Calculated properties

Within r²SCAN, Co48Fe30P22 metallic glass (remark: a learned potential made the glass) is found to have a material density of 7.646 g/cm³, a mean coordination number of 12.1, a mean bond length of 2.516 Å and a formation energy relative to the pure elements of -0.154 eV atom⁻¹.
Ba-site Mo in tetragonal BaO3Ti was studied in HSE06 (remark: By its imaginary polar vibration the perfect crystal would distort at 0 K, and these numbers are for the undistorted form), where its ZPL energy for hole capture by the +3 charge state equals 1.77 eV, its Franck-Condon shift d_FC for capture of a hole by a center of charge +3 equals 0.85 eV, its average phonon energy for hole capture in charge state +3 equals 74 meV, its lower-bound Huang-Rhys factor for capture of a hole by the defect with charge +3 equals 11.6, its classical activation barrier to radiationless hole capture at a centre of charge +3 equals 0.25 eV and its PL band maximum ħω_max for radiative capture of a VBM hole in charge state +3 equals 0.92 eV.
triclinic Be2BiP2SbSn2 (P1, no. 1) was studied in GGA-PBEsol, where its near-Fermi-level density of states (DOS, window half-width ≈ 0.4 eV) equals 0.068 states/eV per atom and its excess enthalpy over a mechanical mixture of Cc BeSnPBi and Cc BeSnPSb equals 1.109 meV atom⁻¹.
Within MACE-MPA-0 (machine-learned potential), cubic AlGa3Ge4Pt4 (P-43m, no. 215) is found to have a frequency of the lowest Γ-point optical mode (negative values denote imaginary frequencies) of 66.71 cm-1.
Rb2PbMgCl6 (Fm-3m) was studied in r²SCAN shifted to the HSE06 gap with spin–orbit coupling, where its direct absorption edge (α = 10 μm⁻¹) equals 4.62 eV, its coefficient of direct absorption for 589 nm light equals 0.00 per μm and its theoretical maximum power conversion efficiency of a 0.5 μm thick solar cell from direct absorption equals 0.0 %.
tetragonal AgLa2Pt3Zn4 (P-4m2, no. 115) was studied in r²SCAN, where its real relative permittivity (n² − k²) at 633 nm equals -7.4 and its imaginary part of the relative permittivity at 633 nm equals 12.
Within GGA-PBEsol, cubic Ga3La3O12Sc2 (Ia-3d, no. 230) (temperature: 300) is found to have a four-phonon scattering fraction for heat-carrying phonons at 300 K (BTE, PBEsol) of 3.7 % and a Λ_50 (PBEsol phonon BTE, 300 K) of 87.4 nm.
Within HSE06, the F–Ga complex (F_{i}–Ga_{Si}) in 4H-CSi is found to have a binding energy of the complex (Fermi level at the valence band maximum, positive if bound) of 0.31 eV, a binding energy of the complex (Fermi level in the middle of the gap, positive if bound) of -0.33 eV, a binding energy of the complex (Fermi level at the conduction band minimum, positive if bound) of -0.33 eV and a binding energy of the complex (neutral pair from neutral constituents, positive if bound) of 2.19 eV.
Within SCAN, tetragonal CoPtSi2Sr2 (P-4m2, no. 115) (+0.8% isotropic strain within the (001) plane) is found to have a near-Fermi-level density of states (DOS, window half-width ≈ 0.2 eV) of 0.467 states/eV per atom.
Within r²SCAN, tetragonal AgCoSc2 (P4/mmm, no. 123) is found to have a mean atomic volume of 18 Å³ per atom.
monoclinic BNiPd (P2_1/m, no. 11) was studied in r²SCAN, where its mean Bader charge on nickel atoms equals 0.16 e, its mean Bader charge on palladium atoms equals -0.12 e and its mean Bader charge on boron atoms equals -0.05 e.
A (0001) slab of hexagonal Ru3V (P6_3/mmc, no. 194) was studied in r²SCAN, where its surface energy per unit area equals 2.3 J/m².
orthorhombic AuIn3Te5 (C222, no. 21) was studied in HSE06, where its computed minimum direct band gap equals 0.62 eV and its computed band-gap energy (incl. SOC) equals 0.46 eV.
Within r²SCAN, Ir substituting for Ru in RuNi7 (Fm-3m) (1 in 4) is found to have a substitution energy E_sub of -0.4 eV.
Within r²SCAN, hexagonal PdSmZn (P-62m, no. 189) is found to have a wavelength of the reflectance dip of 410 nm and a dip reflectance of 44 %.
rhombohedral F12KSc3Tl2 (R-3m, no. 166) was studied in r²SCAN, where its principal EFG component V_zz at the K site equals 2.37 ×10²¹ V/m², its asymmetry parameter of the electric field gradient at K equals 0.00, its magnitude of e²qQ/h at the K site equals 3.45 MHz, its K NQR frequency ν_NQR (highest line) equals 1.73 MHz, its principal EFG component V_zz at the Tl site equals -11.1 ×10²¹ V/m² and its asymmetry parameter of the electric field gradient at Tl equals 0.00.